Simulation summary

Crystal  Method  Remark  Result
vertical PtTe$_{2}$/WS$_{2}$ heterostructure of monolayers  HSE06 with r2SCAN's spin-orbit shift  -  calculated band gap of WS$_{2}$ 2.04 eV; calculated band gap of PtTe$_{2}$ 0.646 eV
vertical MoTe$_{2}$/ZrSSe heterostructure of monolayers  HSE06 with r2SCAN's spin-orbit shift  unreliable, as it has next to no gap  calculated band gap of ZrSSe 1.38 eV; calculated band gap of MoTe$_{2}$ 1.37 eV
vertical PtSe$_{2}$/Bi$_{2}$Se$_{3}$ heterostructure of monolayers  HSE06 with r2SCAN's spin-orbit shift  -  calculated band gap of Bi$_{2}$Se$_{3}$ 0.915 eV; calculated band gap of PtSe$_{2}$ 1.74 eV
vertical HfSSe/MoSeTe heterostructure of monolayers  HSE06 with r2SCAN's spin-orbit shift  unreliable, as it has next to no gap  calculated band gap of MoSeTe 1.59 eV; calculated band gap of HfSSe 1.41 eV
vertical antimonene/MoTeSe heterostructure of monolayers  HSE06 with r2SCAN's spin-orbit shift  -  calculated band gap of MoTeSe 1.59 eV; calculated band gap of antimonene 1.47 eV
vertical HgI$_{2}$/MoSSe heterostructure of monolayers  HSE06 with r2SCAN's spin-orbit shift  -  calculated band gap of MoSSe 1.938 eV; calculated band gap of HgI$_{2}$ 2.560 eV
vertical GaSe/WSi$_{2}$N$_{4}$ heterostructure of monolayers  HSE06 with r2SCAN's spin-orbit shift  -  calculated band gap of WSi$_{2}$N$_{4}$ 2.73 eV; calculated band gap of GaSe 2.98 eV
vertical MoS$_{2}$/BiBrTe heterostructure of monolayers  HSE06 with r2SCAN's spin-orbit shift  -  calculated band gap of BiBrTe 1.41 eV; calculated band gap of MoS$_{2}$ 2.07 eV
vertical Mo$_{0.25}$W$_{0.75}$S$_{2}$/WTe$_{2}$ heterostructure of monolayers  HSE06 with r2SCAN's spin-orbit shift  -  calculated band gap of WTe$_{2}$ 1.139 eV; calculated band gap of Mo$_{0.25}$W$_{0.75}$S$_{2}$ 2.048 eV
vertical ZrNCl/GeI$_{2}$ heterostructure of monolayers  HSE06 with r2SCAN's spin-orbit shift  -  calculated band gap of GeI$_{2}$ 2.66 eV; calculated band gap of ZrNCl 2.88 eV
vertical Sb$_{2}$Te$_{2}$Se/MoS$_{2}$ heterostructure of monolayers  HSE06 with r2SCAN's spin-orbit shift  -  calculated band gap of MoS$_{2}$ 2.074 eV; calculated band gap of Sb$_{2}$Te$_{2}$Se 0.762 eV